compound; symmetry; functional; result
LuNiC2; Amm2; vdW-DF-cx; unit cell volume (Z = 2) 90.16 Å³
Ba3O2(O2); I4/mmm; r²SCAN; "unit cell volume 2975 Å³; number of atoms in the cell 154"
cubic SrSnO3; Pm-3m; GGA-PBEsol; "unit cell volume 66.86 Å³; number of formula units Z 1; volume per atom 13.37 Å³"
GaSbAs2; R-3m; SOGGA; "unit cell volume (hexagonal axes, 12 atoms) 249.6 Å³; volume per atom 20.80 Å³"